* Ca2Pd3Bi2 in C2/m: r2SCAN meta-GGA unit cell volume 322.7 Å³, number of formula units Z 2, volume per atom 23.05 Å³
* NbWTe4 in P-6m2: rev-vdW-DF2 unit cell volume (6 atoms) 156.0 Å³
* La2O2(O2) in Immm, no. 71: r²SCAN+rVV10 unit cell volume (12 atoms) 195.6 Å³, volume per atom 16.30 Å³
* IrSi2 in Fm-3m, no. 225: r2SCAN meta-GGA unit cell volume 183.0 Å³, number of formula units Z 4, volume per atom 15.25 Å³
* Pb3SnCd2Te6 in P3m1, no. 156: PET-OMat-S (machine-learned potential) unit cell volume 393.1 Å³, number of formula units Z 1
* TiZrZn2 in Fm-3m: HSE06 hybrid DFT unit cell volume 271.4 Å³, number of formula units Z 4, volume per atom 16.96 Å³
* B2PN in Pmc21, no. 26: GFN1-xTB (tight binding) unit cell volume 70.36 Å³, number of atoms in the cell 8
* CoAuCu in P3m1, no. 156: optB88-vdW unit cell volume (Z = 1) 42.36 Å³